Calculated properties

LDA (VWN) run on PtPdNi2 (Cmmm, no. 65) finished: net magnetic moment μ = 0.52 μ_B/atom
HSE06 run on ErAuAg4 (F-43m, no. 216) (remark: not the ground state) finished: net magnetic moment μ = 0.44 μ_B/atom
r²SCAN run on CuTa2O6 (C2/m, no. 12) finished: net magnetic moment μ = 0.00 μ_B/atom
r²SCAN run on Pt15AlSi24 (P3m1, no. 156) finished: net magnetic moment μ = 0.00 μ_B/atom
r²SCAN run on MnFePtAl (F-43m, no. 216) finished: net magnetic moment μ = 1.00 μ_B/atom
r²SCAN+U run on PbPuF6 (R-3m, no. 166) finished: net magnetic moment μ = 0.50 μ_B/atom
r²SCAN run on Sc3S (Cmcm) (remark: the magnetic order is undecided) finished: net magnetic moment μ = 0.00 μ_B/atom
r²SCAN+rVV10 run on Co2AlRh3Se2S6 (R-3m, no. 166) finished: net magnetic moment μ = 0.00 μ_B/atom
HSE06 run on TlInWO6 (P321, no. 150) finished: net magnetic moment μ = 0.00 μ_B/atom
r²SCAN run on NbN2 (I4/mmm, no. 139) finished: net magnetic moment μ = 0.00 μ_B/atom
r²SCAN run on CuGaI4 (I-4, no. 82) finished: net magnetic moment μ = 0.00 μ_B/atom
PBEsol+SOC run on CaCoSb2 (P4/nmm), at 6 GPa finished: net magnetic moment μ = 0.15 μ_B/atom
r²SCAN run on MnPd12Pt3 (P4/mmm, no. 123) finished: net magnetic moment μ = 0.56 μ_B/atom
r²SCAN run on Ca2Ni5Cu5 (Pmmm, no. 47) finished: net magnetic moment μ = 0.00 μ_B/atom
r²SCAN+rVV10 run on PaSbTe (P4/nmm) finished: net magnetic moment μ = 0.00 μ_B/atom
r²SCAN+rVV10 run on LuSbS3 (Pnma, no. 62) finished: net magnetic moment μ = 0.00 μ_B/atom